Simulation summary

Crystal & Symmetry & Theory & Principal component of the electric field gradient at the zinc site [×10²¹ V/m²] & Quadrupole asymmetry parameter for zinc & Magnitude of the Zn quadrupole coupling constant [MHz] & Highest-frequency Zn NQR line [MHz] \\
\hline
Sr$_{5}$AuZn$_{2}$ & I4/mcm & r2SCAN & -3.92 & 0.51 & 11.6 & 3.32 \\